DFT results

Ca2Li5Al2 [P4/mmm] by HSE06 => calculated band gap E_g 0.0 eV
Cs2RbAsF6 [Fm-3m], +1.6% strain along [110], no Poisson relaxation by mBEEF => E_strained − E_unstrained 0.663 meV/atom, uniaxial normal stress (compression negative) 0.778 GPa
BaMgP [P4/nmm] by r²SCAN+rVV10 => Ba 5p orbital occupancy per atom 6.0, E_F-referenced center of mass of the occupied Ba 5p partial DOS -14.86 eV, P 3p orbital occupancy per atom 5.0, E_F-referenced center of mass of the occupied P 3p partial DOS -3.65 eV
Li4BaAg2 [P4_2/mnm] by r2SCAN => L* value 89, CIELAB a* (+ red, − green) -2, yellowness (b*) 16, chroma in the CIE L*a*b* colour space 16
La2Ir4Sn3Ge [P-4m2] by r2SCAN => C_abs/V of a small sphere in water (400–700 nm) 18 μm²/μm³, C_abs/V of a small sphere in water (700–1350 nm) 5.8 μm²/μm³
stannic selenite [P2_1/c], valence-band holes by r²SCAN with spin–orbit coupling => S at carrier concentration 1e+18 cm⁻³ and T = 300 K 661 μV/K, S at carrier concentration 1e+19 cm⁻³ and T = 300 K 463 μV/K, S at carrier concentration 1e+20 cm⁻³ and T = 300 K 266 μV/K, S at carrier concentration 1e+21 cm⁻³ and T = 300 K 91 μV/K
BaPd2P4 [I4/mmm], valence-band holes by r²SCAN with spin–orbit coupling (remark: The undoped crystal's own electrons and holes change the coefficient by 10 μV/K or more up to 10²¹ per cm³ at 300 K, up to 10²¹ at 600 K and up to 10²¹ at 900 K, and the second set's often at heavier doping and lower temperature too. Those values hang on the overlap, and on giving electrons and holes the same relaxation time. r2SCAN can close a real gap. HSE06 gives these bands no gap) => S at carrier concentration 1e+18 cm⁻³ and T = 900 K 31 μV/K, S at carrier concentration 1e+19 cm⁻³ and T = 900 K 31 μV/K, S at carrier concentration 1e+20 cm⁻³ and T = 900 K 32 μV/K, S at carrier concentration 1e+21 cm⁻³ and T = 900 K 36 μV/K
BiF3 [P-3c1], (0001) surface, 7.2 Å film by HISS => VBM depth below vacuum 9.9 eV